Simulation summary

Formula; Symmetry; Theory; Remark; Net magnetic moment [μB/formula unit]
Sn7Co3Fe6; R-3m, #166; PBE; -; 0.00
ReMoTe4; P-6m2; r2SCAN+rVV10; another spin order may be lower; 0.98
Zn4Ag4Y3; Immm, #71; r2SCAN; -; 0.00
CrAsS2; C2/m, #12; r2SCAN; -; 0.00
OsP6O12; R-3, #148; optPBE-vdW; another spin order may be lower; 2.00
Ag3PdMn2O6; C2/m, #12; PBE+U; -; 0.00
NbKTeO6; Ima2, #46; PBEsol; -; 0.00
zinc manganite; I4_1/amd, #141; BLYP; in its own antiferromagnetic order; 0.00
Ca5V5O14; P1; PBE+U; another spin order may be lower; 7.01
AlMgLa3SrO8; Amm2, #38; r2SCAN; -; 0.00
tungsten ditelluride; Pnma, #62; r2SCAN+D4; -; 0.00
NbAgS2; P6_3mc, #186; r2SCAN+rVV10; -; 0.00